First-principles data

Compound; Functional; Result
SrIn2O4(001) on trigonal La2O3(0001); r²SCAN+rVV10 with HSE06 band edges; "valence band lineup (SrIn2O4 measured from La2O3) -0.318 eV; conduction band lineup (SrIn2O4 measured from La2O3) -2.10 eV"
RbF(100) on SrTiO3(110), coincidence cell 3; r²SCAN+rVV10 with HSE06 band edges; "valence band lineup (RbF measured from SrTiO3) -2.82 eV; conduction band lineup (RbF measured from SrTiO3) 1.59 eV"